Computed values

At the r2SCAN+U level, SmMnO₃ (space group Pnma) shows a conventional cell volume (20 atoms) of 236.2 Å³.

At the r2SCAN+rVV10 level, Cs₆NaSbPo (space group P6̄) shows a conventional cell volume of 540.9 Å³ and a number of atoms in the cell of 9.

According to r2SCAN+rVV10, CaBi2 (space group Cmcm) has a unit-cell volume of 367.0 Å³ and a number of formula units Z of 4.

According to PBEsol, SrCu₃InO₄ (space group Ama2) has a unit cell volume of 476.7 Å³, a number of formula units Z of 4 and a volume per atom of 13.24 Å³.